Simulation summary

MACE-MPA-0 (machine-learned potential) predicts that tetragonal LaMnNP (#129) has an incompressibility of 154 GPa.

r2SCAN+SOC predicts that n-type carriers in monoclinic CsTa(PO4)2 (#12) has a thermopower at 900 K for a doping level of 1e+18 cm⁻³ of -727 uV/K, a thermopower at 900 K for a doping level of 1e+19 cm⁻³ of -529 uV/K, a thermopower at 900 K for a doping level of 1e+20 cm⁻³ of -332 uV/K and a thermopower at 900 K for a doping level of 1e+21 cm⁻³ of -150 uV/K.